DFT results

r2SCAN run on monoclinic GdGaGe2O7 in P2_1/c, #14 finished: average frequency weighted by the Gd partial VDOS = 132 cm⁻¹, average frequency weighted by the Ga partial VDOS = 244 cm⁻¹, average frequency weighted by the Ge partial VDOS = 303 cm⁻¹, average frequency weighted by the O partial VDOS = 474 cm⁻¹
r2SCAN+rVV10 run on orthorhombic Ba2GdInSe5 in Cmc2_1, #36 finished: average frequency weighted by the Ba partial VDOS = 86 cm⁻¹, average frequency weighted by the Gd partial VDOS = 103 cm⁻¹, average frequency weighted by the In partial VDOS = 121 cm⁻¹, average frequency weighted by the Se partial VDOS = 130 cm⁻¹
r2SCAN run on monoclinic Ni3Te2 in P2_1/m, #11 finished: average frequency weighted by the Ni partial VDOS = 156 cm⁻¹, average frequency weighted by the Te partial VDOS = 126 cm⁻¹
r2SCAN run on monoclinic CaB6O10 in P2_1/c, #14 finished: average frequency weighted by the Ca partial VDOS = 208 cm⁻¹, average frequency weighted by the B partial VDOS = 903 cm⁻¹, average frequency weighted by the O partial VDOS = 584 cm⁻¹